First-principles data

r²SCAN with HSE06 band edges run on TiCo3–3C-SiC(001) interface (remark: this method failed its lab check) finished: n-SBH = 0.37 eV, p-SBH = 1.86 eV
r²SCAN+rVV10 with HSE06 band edges run on cadmium(0001)/cadmium diarsenide (100) Schottky contact (remark: this method failed a lab check: a barrier's change between two metals on one substrate) finished: n-SBH = 0.0753 eV, p-SBH = 0.834 eV
r²SCAN+rVV10 with HSE06 band edges run on LiTl(110)/beryllium sulfide (110) Schottky contact (remark: this method failed a lab check: a barrier's change between two metals on one substrate) finished: n-SBH = 1.55 eV, p-SBH = 2.53 eV
r²SCAN+rVV10 with HSE06 band edges run on tantalum nitride (10-11) [P-6m2]/barium triselenide (101) Schottky contact (remark: this method failed a lab check: a barrier's change between two metals on one substrate) finished: n-SBH = 0.695 eV, p-SBH = 1.16 eV
r²SCAN+rVV10 with HSE06 band edges run on interface between aluminum(001) and strontium fluoride (111) (fluorite structure) finished: n-SBH = 2.87 eV
r²SCAN+rVV10 with HSE06 band edges run on gold(111)/XeIF7(001) Schottky contact, lattice match 2 (remark: this method failed a lab check: a barrier's change between two metals on one substrate) finished: n-SBH = 0.667 eV, p-SBH = 4.03 eV
r²SCAN+rVV10 with HSE06 band edges run on R-3m Pt3Te4(0001) on R-3m RbTbSe2(10-14) (remark: this method failed a lab check: a barrier's change between two metals on one substrate; 4f levels left out) finished: n-SBH = 1.71 eV, p-SBH = 0.83 eV
HSE run on Si(111)/NiSi(100) heterointerface with Sb atoms occupying Si sites, 1.3×10¹⁴ cm⁻² (remark: an idealized interface; the same calculation in r2SCAN failed its lab check) finished: electron barrier height = 0.44 eV, Schottky barrier height to p-type material, φ_Bp = 0.71 eV
r²SCAN+rVV10 with HSE06 band edges run on iridium oxide (101)/molybdenum diselenide (0001) Schottky contact (remark: this method failed a lab check: a barrier's change between two metals on one substrate) finished: n-SBH = 0.67 eV, p-SBH = 0.73 eV
r²SCAN with HSE06 band edges run on Rh2Si–SiGe(110) interface finished: n-SBH = 0.536 eV, p-SBH = 0.499 eV
r²SCAN with hybrid band edges run on amorphous Nb0.7Ga0.3O2.2 on Si (remark: a learned potential made the glass; this method failed its lab check) finished: conduction-band edge of Nb0.7Ga0.3O2.2 above that of Si = 0.532 eV, valence-band edge of Si above that of Nb0.7Ga0.3O2.2 = 4.018 eV
r²SCAN+rVV10 with HSE06 band edges run on YPt2(110)/cubic zinc sulfide (110) Schottky contact (remark: this method failed a lab check: a barrier's change between two metals on one substrate) finished: n-SBH = 1.46 eV, p-SBH = 1.95 eV